Simulation summary

crystal; symmetry; theory; result
intermetallic Cu2InAuSn2; P-4m2; HISS; "unit cell volume 120.5 Å³; number of atoms in the cell 6"
intermetallic PdPt5Cu2; I4/mmm; r2SCAN+SOC; unit-cell volume (16 atoms) 229.7 Å³
L12 PdAu3; Pm-3m; PBE; unit cell volume (Z = 1) 68.92 Å³
In4Sb3Se; I-42m; r2SCAN+rVV10; "volume of the conventional unit cell 551.4 Å³; number of formula units Z 2; volume per atom 34.46 Å³"
CdHgTe2 (cadmium mercury telluride); P3m1; HSE06; "volume of the unit cell 283.0 Å³; number of formula units Z 2; volume per atom 35.38 Å³"
Ni2Si (nickel silicide); Pnma; MACE-MPA-0 (a learned potential that was trained on PBE), at its own relaxed structure and not DFT's; "unit cell volume 131.4 Å³; number of atoms in the cell 12; volume per atom 10.95 Å³"
Sr2CaMoO6 (strontium calcium molybdenum oxide); Fm-3m; SCAN; "unit cell volume 560.0 Å³; number of formula units Z 4"
NiV2Se4 (nickel vanadium selenide); C2/m; PBEsol; "conventional cell volume 229.1 Å³; number of atoms in the cell 14"
Cu2CdGeSe2Te2; Fmm2; PET-OMAD-S (machine-learned potential); "cell volume V 808.6 Å³; number of atoms in the cell 32; volume per atom 25.27 Å³"
In7GaAs8; F-43m; HSE06+D3; "volume of the conventional unit cell 1704 Å³; number of formula units Z 4"
ZnIn2O4; Pnma; MACE-MPA-0 (machine-learned potential); volume of the conventional unit cell (28 atoms) 380.0 Å³
K2WBr2Cl4; I4/m; r2SCAN+U+rVV10; "cell volume V 496.6 Å³; number of atoms in the cell 18"
InGaSbAs; R3m; PET-OMat-S (machine-learned potential); "unit cell volume (hexagonal axes) 720.6 Å³; number of formula units Z 6"
ZrPb; Pnma; PBEsol; "volume of the unit cell 189.6 Å³; number of formula units Z 4"
intermetallic RbBi2; I41/amd; PBEsol; "cell volume 431.6 Å³; number of formula units Z 4"
InGa2Al2P3Sb2; Cm; MACE-MPA-0 (machine-learned potential); "unit-cell volume 496.6 Å³; number of atoms in the cell 20"
Rb4TeHI; I4mm; PBEsol; "volume of the unit cell 553.4 Å³; number of formula units Z 2"
SnPbGe2Se2S2; P1; SevenNet-0 (machine-learned potential); unit cell volume (Z = 1) 209.2 Å³
Cu2SrGeS4; I-42m; r2SCAN; "unit cell volume 325.8 Å³; number of formula units Z 2"
InAl3N4; Amm2; r2SCAN; volume of the conventional unit cell (16 atoms) 186.1 Å³
Ca2Bi2O4IBr; Pm; PBEsol; "conventional cell volume 202.8 Å³; number of formula units Z 1; volume per atom 20.28 Å³"
Mn2N3 (manganese nitride); Cmc21; r2SCAN; "volume of the unit cell 270.6 Å³; number of formula units Z 4; volume per atom 13.53 Å³"
rock-salt TiN; Fm-3m; rev-vdW-DF2; "unit cell volume 75.73 Å³; number of atoms in the cell 8"
HfSe2; Pbca; HSE06; "conventional cell volume 543.1 Å³; number of atoms in the cell 24; volume per atom 22.63 Å³"